We ran r2SCAN+U on rhombohedral SrMnS₂O₈ (R-3) and found that its highest phonon frequency is 1197 cm-1, its highest longitudinal phonon frequency at gamma is 1193 cm-1, its mean phonon frequency is 476 cm-1, its Debye temperature of the mean phonon frequency is 913 K, its widest phonon gap is 343 cm-1 and its zero point energy is 88.5 meV/atom.
We ran r²SCAN on LiMnAs (P4/nmm) and found that its highest phonon frequency is 403 cm-1, its highest longitudinal phonon frequency at gamma is 397 cm-1, its mean phonon frequency is 208 cm-1, its Debye temperature of the mean phonon frequency is 399 K, its widest phonon gap is 0 cm-1 and its zero point energy is 38.7 meV/atom.
We ran r2SCAN+U on orthorhombic VMgO₃ (Cmcm) and found that its highest phonon frequency is 1071 cm-1, its highest longitudinal phonon frequency at gamma is 1071 cm-1, its mean phonon frequency is 415 cm-1, its Debye temperature of the mean phonon frequency is 797 K, its widest phonon gap is 232 cm-1 and its zero point energy is 77.3 meV/atom.
We ran r²SCAN on tetragonal LaSrS₂F (P4/nmm) and found that its highest phonon frequency is 375 cm-1, its mean phonon frequency is 175 cm-1, its Debye temperature of the mean phonon frequency is 335 K, its widest phonon gap is 0 cm-1, its zero point energy is 32.5 meV/atom and its isochoric specific heat at 298 K is 0.375 J/(g K).